First-principles data

Crystal & Space group & System & Theory & Volume [Å3/atom] \\
\hline
Hf3GeC2 & P63/mmc & - & r2SCAN & 14.7 \\
NiPd2Cu & R-3m & - & r2SCAN & 13.3 \\
BiMg2 & I4/mmm & NM calculation & r2SCAN+rVV10 & 24.8 \\
SnV3Ta2 & P63/mmc & - & r2SCAN & 16.0 \\